Simulation summary

We ran r2SCAN shifted to the HSE06 gap on Ag2SeO3 (silver selenite) (space group P21/c) and found that its direct absorption onset at α = 1 μm⁻¹ is 3.98 eV, its computed optical absorption onset relative to Eg is 0.64 eV, its direct absorption onset at α = 10 μm⁻¹ is 4.41 eV, its α_dir(589 nm) is 0.00 per μm and its ideal PCE at 0.5 μm absorber thickness (direct transitions only) is 0.2 %.